First-principles data

EuTa6O16 [Amm2]
functional: r2SCAN
E_hull: 14 meV/atom
cohesive energy E_c: 7.31 eV/atom
density of states at the Fermi level: 0.19 per eV per atom
bare Sommerfeld coefficient: 10.1 mJ/(mol K²)
mass density: 8.41 g/cm^3
heat of formation with spin-orbit effects included: -3.158 eV/atom

Ti3TaC4 [Pm-3m]
functional: r2SCAN
E_hull: 0.0 meV/atom
cohesive energy E_c: 7.52 eV/atom
density of states at the Fermi level: 0.21 per eV per atom
bare Sommerfeld coefficient: 3.92 mJ/(mol K²)
mass density: 7.43 g/cm^3
heat of formation with spin-orbit effects included: -0.963 eV/atom